Computed values

SevenNet-l3i5+D3(BJ) (machine-learned potential) run on CCl3F3Si [C2/m] finished: enthalpy of formation = -1.47 eV atom⁻¹
r²SCAN+U run on ZnCr3O13P3 [P21/m] finished: enthalpy of formation = -2.34 eV atom⁻¹
HSE06+D3 run on Ba3P3O10Cl [Pca21] finished: enthalpy of formation = -2.92 eV atom⁻¹
rSCAN run on Au7Cu2 [P-31m] (remark: doubtful: it includes the strain energy of another functional's geometry) finished: enthalpy of formation = 0.00 eV atom⁻¹
r²SCAN+rVV10 run on Sn2CuAgSe4 [Fmm2] finished: enthalpy of formation = -0.27 eV atom⁻¹
RPA@r²SCAN run on PtCuAl2 [Imm2] (remark: doubtful: it includes the strain energy of another functional's geometry) finished: enthalpy of formation = -0.50 eV atom⁻¹
DFT-r2SCAN run on InRhSr2N [P4/mmm] finished: enthalpy of formation = -0.53 eV atom⁻¹
r²SCAN+rVV10+SOC run on CaSrF4 [I41/amd] finished: enthalpy of formation = -4.27 eV atom⁻¹
r²SCANh run on Ga4Au3NaS8 [C2] finished: enthalpy of formation = -0.71 eV atom⁻¹
DFT-r2SCAN run on VCu2AgSe4 [P-42m] finished: enthalpy of formation = -0.52 eV atom⁻¹
DFT-r2SCAN run on SnPdNiY [F-43m] finished: enthalpy of formation = -0.63 eV atom⁻¹
DFT-r2SCAN run on Pt9NiCo2 [P4/mmm] finished: enthalpy of formation = -0.12 eV atom⁻¹
r²SCAN+rVV10 run on CsRbNpBr6 [P-31c] finished: enthalpy of formation = -1.83 eV atom⁻¹
SevenNet-0 (machine-learned potential) run on CuLiN [Pmn21] (remark: doubtful: it relaxed to a cell whose proportions differ from the given one's by over 8%) finished: enthalpy of formation = -0.02 eV atom⁻¹
DFT-PBEsol run on PbLaO2Br [I4mm] finished: enthalpy of formation = -2.32 eV atom⁻¹
DFT-r2SCAN run on TiV5Mn6 [Cmmm] finished: enthalpy of formation = -0.20 eV atom⁻¹